formula, symmetry, functional, result
La₅Co₂, "C2/c, no. 15", DFT-r2SCAN, electron occupation of the 5d subshell per lanthanum atom 2.3; barycentre of the filled part of the La 5d band referenced to the Fermi energy -1.49 eV; electron occupation of the 4f subshell per lanthanum atom 0.2; barycentre of the filled part of the La 4f band referenced to the Fermi energy -1.37 eV; electron occupation of the 3d subshell per cobalt atom 7.9; barycentre of the filled part of the Co 3d band referenced to the Fermi energy -1.72 eV
Ti₂CuBi₃, "P4̄m2, no. 115", DFT-r2SCAN, electron occupation of the 6p subshell per bismuth atom 3.6; barycentre of the filled part of the Bi 6p band referenced to the Fermi energy -2.85 eV